formula & symmetry & case & method & remark & result \\
\hline
Fm-3m HoAs(100) on Fm-3m CaS(100), fit 2 & - & - & r2SCAN+rVV10 & - & shortest distance across 2.97 Å; interface dipole 0.489 eV \\
Hf5Nb3 & C2/m & - & r2SCAN meta-GGA & - & net magnetic moment 0.00 μB per atom \\
calcium arsenide Ca$_3$As$_2$ & #167 & - & HSE06 hybrid DFT & - & calculated band gap 1.89 eV \\
GaAlN2 & P-4m2 & -0.8% biaxial strain in the (001) plane & QSGW & doubtful: the differences between the cells may be largely numerical noise or rounding & calculated smallest direct gap 5.131 eV \\